First-principles data

[GGA-PBEsol] PtAu5 [P-62m], -3% [1-100] uniaxial strain, lateral dimensions fixed (remark: doubtful): ΔE vs. the undeformed cell = 14.63 meV per atom
[PET-OMat-S+D3(BJ) (machine-learned potential)] KNaSr2Cl6 [R3], +2.25% uniaxial strain along [11-20], other dimensions held: ΔE vs. the undeformed cell = 1.678 meV per atom, uniaxial stress (tension positive) = 0.775 GPa